| Crystal | Symmetry | Method | Result |
|---|---|---|---|
| triclinic C19H13NO | P-1, No. 2 | r2SCAN+rVV10 | electrons per atom (filled shells, N 2p) 3.3; band centre from the valence band top (filled shells, N 2p) -6.47 eV |
| BaZnCoF6 | C2/c | r2SCAN+U | electrons per atom (filled shells, Ba 5p) 6.0; band centre from the valence band top (filled shells, Ba 5p) -10.77 eV; electrons per atom (filled shells, Zn 3d) 10; band centre from the valence band top (filled shells, Zn 3d) -4.12 eV; electrons per atom (filled shells, Co 3d) 7.1; band centre from the valence band top (filled shells, Co 3d) -2.08 eV |
| tetragonal PdSnTi2 | P4/mmm, No. 123 | DFT-r2SCAN | electrons per atom (filled shells, Ti 3d) 2.9; band centre from the Fermi level (filled shells, Ti 3d) -1.69 eV; electrons per atom (filled shells, Pd 4d) 9.2; band centre from the Fermi level (filled shells, Pd 4d) -3.54 eV; electrons per atom (filled shells, Sn 5s) 1.4; band centre from the Fermi level (filled shells, Sn 5s) -8.28 eV |
| trigonal BiNbO6Zr | P-31c, No. 163 | DFT-r2SCAN | electrons per atom (filled shells, Nb 4d) 2.5; band centre from the valence band top (filled shells, Nb 4d) -4.62 eV; electrons per atom (filled shells, O 2p) 4.9; band centre from the valence band top (filled shells, O 2p) -3.23 eV |
| orthorhombic NbNiSe5 | Cmcm, No. 63 | r2SCAN+rVV10 | electrons per atom (filled shells, Ni 3d) 8.6; band centre from the Fermi level (filled shells, Ni 3d) -2.48 eV; electrons per atom (filled shells, Nb 4d) 4.0; electrons per atom (filled shells, Se 4p) 4.3; band centre from the Fermi level (filled shells, Se 4p) -3.13 eV |
| orthorhombic Cu3GaY2 | Fmmm, No. 69 | DFT-r2SCAN | electrons per atom (filled shells, Y 4d) 2.1; band centre from the Fermi level (filled shells, Y 4d) -2.26 eV; electrons per atom (filled shells, Cu 3d) 9.7; band centre from the Fermi level (filled shells, Cu 3d) -3.18 eV; electrons per atom (filled shells, Ga 4s) 1.3; band centre from the Fermi level (filled shells, Ga 4s) -6.57 eV |
| trigonal AcO6RhSn | P-31c, No. 163 | DFT-r2SCAN | electrons per atom (filled shells, Sn 5s) 0.6; band centre from the Fermi level (filled shells, Sn 5s) -6.62 eV; electrons per atom (filled shells, Sn 5p) 0.8; band centre from the Fermi level (filled shells, Sn 5p) -4.46 eV; electrons per atom (filled shells, O 2p) 4.8; band centre from the Fermi level (filled shells, O 2p) -3.05 eV |
| hexagonal ErPdZn | P-62m, No. 189 | DFT-r2SCAN | electrons per atom (filled shells, Er 5d) 2.2; band centre from the Fermi level (filled shells, Er 5d) -2.51 eV; electrons per atom (filled shells, Pd 4d) 9.4; band centre from the Fermi level (filled shells, Pd 4d) -3.64 eV; electrons per atom (filled shells, Zn 3d) 10; band centre from the Fermi level (filled shells, Zn 3d) -7.33 eV |
| tetragonal CdF8HfLi2 | I-4, No. 82 | DFT-r2SCAN | electrons per atom (filled shells, Cd 4d) 10; band centre from the valence band top (filled shells, Cd 4d) -4.23 eV; electrons per atom (filled shells, Hf 5d) 1.4; band centre from the valence band top (filled shells, Hf 5d) -2.78 eV; electrons per atom (filled shells, F 2p) 5.7; band centre from the valence band top (filled shells, F 2p) -1.55 eV |
| Cu2Au5Zn2 | C2/m | DFT-r2SCAN | electrons per atom (filled shells, Cu 3d) 9.8; band centre from the Fermi level (filled shells, Cu 3d) -2.62 eV; electrons per atom (filled shells, Au 5d) 9.8; band centre from the Fermi level (filled shells, Au 5d) -4.69 eV; electrons per atom (filled shells, Zn 3d) 10; band centre from the Fermi level (filled shells, Zn 3d) -7.75 eV |
| monoclinic K4(CO3)2·3H2O | C2/c, No. 15 | r2SCAN+rVV10 | electrons per atom (filled shells, K 3p) 6.0; band centre from the valence band top (filled shells, K 3p) -11.92 eV; electrons per atom (filled shells, H 1s) 0.4; band centre from the valence band top (filled shells, H 1s) -7.41 eV; electrons per atom (filled shells, C 2p) 1.4; band centre from the valence band top (filled shells, C 2p) -5.70 eV |
| TeSe3O | P1 | r2SCAN+rVV10 | electrons per atom (filled shells, Te 5s) 1.6; band centre from the valence band top (filled shells, Te 5s) -10.33 eV; electrons per atom (filled shells, Te 5p) 2.5; band centre from the valence band top (filled shells, Te 5p) -4.22 eV; electrons per atom (filled shells, Se 4p) 4.0; band centre from the valence band top (filled shells, Se 4p) -2.41 eV |
| GdCuGe | P63/mmc | DFT-r2SCAN | electrons per atom (filled shells, Ge 4s) 1.4; band centre from the Fermi level (filled shells, Ge 4s) -8.91 eV; electrons per atom (filled shells, Ge 4p) 3.4; band centre from the Fermi level (filled shells, Ge 4p) -2.57 eV |
| rhombohedral Au4IrLa8Rh3 | R-3m, No. 166 | DFT-r2SCAN | electrons per atom (filled shells, Ir 5d) 8.0; band centre from the Fermi level (filled shells, Ir 5d) -2.58 eV; electrons per atom (filled shells, Au 5d) 9.6; band centre from the Fermi level (filled shells, Au 5d) -4.96 eV |
| monoclinic C10H20CuN2O6 | P2_1/c, No. 14 | r2SCAN+rVV10 | electrons per atom (filled shells, N 2p) 4.0; band centre from the valence band top (filled shells, N 2p) -6.04 eV; electrons per atom (filled shells, H 1s) 0.6; band centre from the valence band top (filled shells, H 1s) -5.82 eV; electrons per atom (filled shells, Cu 3d) 9.3; band centre from the valence band top (filled shells, Cu 3d) -2.00 eV |
| cubic AuCuGaSc | F-43m, No. 216 | DFT-r2SCAN | electrons per atom (filled shells, Sc 3d) 2.0; band centre from the Fermi level (filled shells, Sc 3d) -2.52 eV; electrons per atom (filled shells, Cu 3d) 9.7; band centre from the Fermi level (filled shells, Cu 3d) -3.14 eV; electrons per atom (filled shells, Au 5d) 9.5; band centre from the Fermi level (filled shells, Au 5d) -5.51 eV |
| cubic AgF6Mg2Tl | Fm-3m, No. 225 | DFT-r2SCAN | electrons per atom (filled shells, Tl 6s) 1.9; band centre from the valence band top (filled shells, Tl 6s) -2.02 eV; electrons per atom (filled shells, Tl 6p) 0.5; band centre from the valence band top (filled shells, Tl 6p) -4.10 eV; electrons per atom (filled shells, Ag 4d) 10; band centre from the valence band top (filled shells, Ag 4d) -1.44 eV |
| pseudobrookite Fe2O5Ti | - | r2SCAN+U | electrons per atom (filled shells, Fe 3d) 5.6; band centre from the valence band top (filled shells, Fe 3d) -5.59 eV; electrons per atom (filled shells, Ti 3d) 1.9; band centre from the valence band top (filled shells, Ti 3d) -3.53 eV; electrons per atom (filled shells, O 2p) 5.1; band centre from the valence band top (filled shells, O 2p) -2.86 eV |
| monoclinic InPdSn2 | P2_1/m, No. 11 | DFT-r2SCAN | electrons per atom (filled shells, Pd 4d) 9.3; band centre from the Fermi level (filled shells, Pd 4d) -3.51 eV; electrons per atom (filled shells, In 5s) 1.4; band centre from the Fermi level (filled shells, In 5s) -4.75 eV; electrons per atom (filled shells, In 5p) 1.7; band centre from the Fermi level (filled shells, In 5p) -4.03 eV |
| tetragonal Au2InTm2 | P4/mbm, No. 127 | DFT-r2SCAN | electrons per atom (filled shells, Tm 5d) 2.2; band centre from the Fermi level (filled shells, Tm 5d) -2.82 eV; electrons per atom (filled shells, Au 5d) 9.5; band centre from the Fermi level (filled shells, Au 5d) -5.33 eV; electrons per atom (filled shells, In 5s) 1.2; band centre from the Fermi level (filled shells, In 5s) -5.68 eV |
| orthorhombic BRh6Zn5 | Immm, No. 71 | DFT-r2SCAN | electrons per atom (filled shells, Rh 4d) 8.6; band centre from the Fermi level (filled shells, Rh 4d) -2.25 eV; electrons per atom (filled shells, Zn 3d) 10; band centre from the Fermi level (filled shells, Zn 3d) -6.93 eV; electrons per atom (filled shells, B 2p) 2.4; band centre from the Fermi level (filled shells, B 2p) -3.86 eV |
| tetragonal Al3CuPd4 | P4/mmm, No. 123 | DFT-r2SCAN | electrons per atom (filled shells, Pd 4d) 9.4; band centre from the Fermi level (filled shells, Pd 4d) -3.90 eV; electrons per atom (filled shells, Cu 3d) 9.8; band centre from the Fermi level (filled shells, Cu 3d) -2.43 eV; electrons per atom (filled shells, Al 3p) 2.2; band centre from the Fermi level (filled shells, Al 3p) -4.29 eV |
| triclinic C8H16Ba2O14 | P-1, No. 2 | r2SCAN+rVV10 | electrons per atom (filled shells, O 2p) 4.9; band centre from the valence band top (filled shells, O 2p) -3.11 eV |
| monoclinic Co6FeZr2 | C2/m, No. 12 | DFT-r2SCAN | electrons per atom (filled shells, Zr 4d) 3.3; band centre from the Fermi level (filled shells, Zr 4d) -2.63 eV; electrons per atom (filled shells, Fe 3d) 6.7; band centre from the Fermi level (filled shells, Fe 3d) -3.03 eV; electrons per atom (filled shells, Co 3d) 7.8; band centre from the Fermi level (filled shells, Co 3d) -2.65 eV |
| orthorhombic Ca2Ge4IrRh | Amm2, No. 38 | DFT-r2SCAN | electrons per atom (filled shells, Rh 4d) 8.5; band centre from the Fermi level (filled shells, Rh 4d) -2.88 eV; electrons per atom (filled shells, Ir 5d) 8.2; band centre from the Fermi level (filled shells, Ir 5d) -3.08 eV; electrons per atom (filled shells, Ge 4s) 1.5; band centre from the Fermi level (filled shells, Ge 4s) -8.73 eV |
| tetragonal Se2Ta5 | I4/mmm, No. 139 | r2SCAN+rVV10 | electrons per atom (filled shells, Ta 5d) 4.0; band centre from the Fermi level (filled shells, Ta 5d) -2.35 eV; electrons per atom (filled shells, Se 4p) 4.4; band centre from the Fermi level (filled shells, Se 4p) -5.00 eV |
| orthorhombic Br3ClCuRb2 | Immm, No. 71 | r2SCAN+U+rVV10 | electrons per atom (filled shells, Rb 4p) 6.0; band centre from the Fermi level (filled shells, Rb 4p) -9.66 eV; electrons per atom (filled shells, Cu 3d) 9.5; band centre from the Fermi level (filled shells, Cu 3d) -3.40 eV; electrons per atom (filled shells, Br 4p) 5.6; band centre from the Fermi level (filled shells, Br 4p) -1.81 eV |
| monoclinic Ag7Ga3Zn2 | P2/m, No. 10 | DFT-r2SCAN | electrons per atom (filled shells, Ag 4d) 9.8; band centre from the Fermi level (filled shells, Ag 4d) -5.19 eV; electrons per atom (filled shells, Zn 3d) 10; band centre from the Fermi level (filled shells, Zn 3d) -7.76 eV; electrons per atom (filled shells, Ga 4s) 1.4; band centre from the Fermi level (filled shells, Ga 4s) -6.33 eV |
| orthorhombic GaLaPd | Pnma, No. 62 | DFT-r2SCAN | electrons per atom (filled shells, Ga 4s) 1.2; band centre from the Fermi level (filled shells, Ga 4s) -6.41 eV; electrons per atom (filled shells, Ga 4p) 2.0; band centre from the Fermi level (filled shells, Ga 4p) -2.29 eV |
| monoclinic Cl8Cs2Hf | C2/m, No. 12 | r2SCAN+rVV10 | electrons per atom (filled shells, Cs 5p) 6.0; band centre from the valence band top (filled shells, Cs 5p) -6.05 eV; electrons per atom (filled shells, Hf 5d) 2.4; electrons per atom (filled shells, Cl 3p) 5.4; band centre from the valence band top (filled shells, Cl 3p) -1.50 eV |
| Zr2Ti5Co2Ni | P4/mbm | DFT-r2SCAN | electrons per atom (filled shells, Zr 4d) 3.2; band centre from the Fermi level (filled shells, Zr 4d) -1.63 eV; electrons per atom (filled shells, Ti 3d) 2.9; band centre from the Fermi level (filled shells, Ti 3d) -1.76 eV; electrons per atom (filled shells, Co 3d) 7.9; band centre from the Fermi level (filled shells, Co 3d) -2.36 eV |
| orthorhombic Ge3Os2 | Pbcn, No. 60 | DFT-r2SCAN | electrons per atom (filled shells, Os 5d) 7.2; band centre from the valence band top (filled shells, Os 5d) -2.69 eV; electrons per atom (filled shells, Ge 4s) 1.4; band centre from the valence band top (filled shells, Ge 4s) -8.90 eV; electrons per atom (filled shells, Ge 4p) 2.6; band centre from the valence band top (filled shells, Ge 4p) -4.11 eV |